orthorhombic Au5PdZn2 in Pbam was studied in r²SCAN, where its CIE 1976 lightness equals 82, its a* value equals 3, its CIE 1976 b* coordinate equals 9 and its chroma C* equals 9.
tetragonal GeIn3Pt4Y2 in P-4m2 was studied in r²SCAN, where its volume-specific absorption cross-section σ_abs/V of a small sphere in H₂O (400–700 nm) equals 20 μm²/μm³ and its volume-specific absorption cross-section σ_abs/V of a small sphere in H₂O (700–1350 nm) equals 4.9 μm²/μm³.